First-principles data

HSE06, of the electrons alone, at long wavelengths predicts that hexagonal delafossite CuYO2 has a birefringence magnitude of 0.133 and an index of refraction of 2.019.

r2SCAN, of the electrons alone, at long wavelengths gives BaNaP (P4/nmm, No. 129) a birefringence magnitude of 0.144 and an index of refraction of 2.776.

r2SCAN, of the electrons alone, at long wavelengths gives TbBiTe3 (R-3m) a birefringence magnitude of 0.910 and an index of refraction of 3.749.

r2SCAN, of the electrons alone, at long wavelengths predicts that Li2SnSe3 (Cc) has a birefringence magnitude of 0.109 and an index of refraction of 2.280.

r2SCAN, of the electrons alone, at long wavelengths gives NaSbF6 (R-3, No. 148) a birefringence magnitude of 0.007 and an index of refraction of 1.391.

r2SCAN, of the electrons alone predicts that BaAg2Se2 (P-3m1) has a birefringence magnitude of 0.046 and an index of refraction of 2.690.

r2SCAN, of the electrons alone, at long wavelengths gives Cs2HfF6 (P-3m1) a birefringence magnitude of 0.025 and an index of refraction of 1.512.

r2SCAN, of the electrons alone, at long wavelengths predicts that ZnSb2 (P43212) has a birefringence magnitude of 0.197 and an index of refraction of 4.880.

r2SCAN, of the electrons alone gives BiTe2O5Cl (P4/mmm, No. 123) a birefringence magnitude of 0.290 and an index of refraction of 2.661.

r2SCAN, of the electrons alone, at long wavelengths gives PdP4S3 (I-43m, No. 217) a birefringence magnitude of 0.000 and an index of refraction of 2.261.

r2SCAN, of the electrons alone, at long wavelengths gives PdRbPS4 (I4/mcm, No. 140) a birefringence magnitude of 0.718 and an index of refraction of 2.050.

r2SCAN, of the electrons alone, at long wavelengths predicts that GaAuCl4 (Cmcm, No. 63) has a birefringence magnitude of 0.084 and an index of refraction of 1.835.

r2SCAN, of the electrons alone predicts that BaRa3I8 (Pm-3m, No. 221) has a birefringence magnitude of 0.000 and an index of refraction of 1.869.

r2SCAN, of the electrons alone, at long wavelengths gives NaGaBr4 (I41/a) a birefringence magnitude of 0.029 and an index of refraction of 1.798.

r2SCAN, of the electrons alone, at long wavelengths gives ZrPtSe4 (P-3m1, No. 164) a birefringence magnitude of 0.971 and an index of refraction of 3.720.

HSE06, of the electrons alone, at long wavelengths predicts that PO2 (Cc, No. 9) has a birefringence magnitude of 0.113 and an index of refraction of 1.573.

r2SCAN, of the electrons alone, at long wavelengths gives KRbI2O4F4 (P2_1, No. 4) a birefringence magnitude of 0.086 and an index of refraction of 1.646.

r2SCAN, of the electrons alone, at long wavelengths predicts that Tl3AsTe3 (P1) has a birefringence magnitude of 0.631 and an index of refraction of 3.960.

r2SCAN, of the electrons alone, at long wavelengths predicts that K2GeAs2 (Ibam) has a birefringence magnitude of 0.660 and an index of refraction of 2.475.

r2SCAN, of the electrons alone gives MoO2Cl2 (Cc, No. 9) a birefringence magnitude of 0.085 and an index of refraction of 1.995.

r2SCAN, of the electrons alone, at long wavelengths gives MgK2F4 (I4/mmm, No. 139) a birefringence magnitude of 0.002 and an index of refraction of 1.405. In experiments on it, the refractive index is 1.377 (at 589 nm, least principal value).

r2SCAN, of the electrons alone, at long wavelengths gives Pb3(CN2)S2 (C2/m) a birefringence magnitude of 0.473 and an index of refraction of 2.930.

r2SCAN, of the electrons alone, at long wavelengths gives TaC2O4 (Fmmm, No. 69) a birefringence magnitude of 0.177 and an index of refraction of 1.972.

r2SCAN, of the electrons alone, at long wavelengths predicts that La3LuSe6 (Pnnm) has a birefringence magnitude of 0.056 and an index of refraction of 2.800.

r2SCAN, of the electrons alone, at long wavelengths gives InSbP4O14 (Pna2_1, No. 33) a birefringence magnitude of 0.009 and an index of refraction of 1.667.

r2SCAN, of the electrons alone, at long wavelengths predicts that Pb2RuC6N6 (P-3, No. 147) has a birefringence magnitude of 0.088 and an index of refraction of 1.987.

HSE06, of the electrons alone, at long wavelengths predicts that Li2GeO3 (Cmc2_1, No. 36) has a birefringence magnitude of 0.031 and an index of refraction of 1.660. When it is measured, the refractive index is 1.73 (orthorhombic, at 589 nm).

HSE06, of the electrons alone, at long wavelengths predicts that LiBeAs (P4/nmm) has a birefringence magnitude of 0.313 and an index of refraction of 2.857.

r2SCAN, of the electrons alone, at long wavelengths gives CaAs2O6 (P-31m, No. 162) a birefringence magnitude of 0.170 and an index of refraction of 1.832. Experimentally, it has a refractive index of 1.629 (at 589 nm, least principal value).

r2SCAN, of the electrons alone, at long wavelengths gives NiK2Te (Cmcm, No. 63) a birefringence magnitude of 2.217 and an index of refraction of 3.307.

r2SCAN, of the electrons alone, at long wavelengths predicts that MgCa5P4 (P2_1/m, No. 11) has a birefringence magnitude of 0.046 and an index of refraction of 2.694.

r2SCAN, of the electrons alone, at long wavelengths gives ZnLiP (P6_3mc, No. 186) a birefringence magnitude of 0.103 and an index of refraction of 3.139.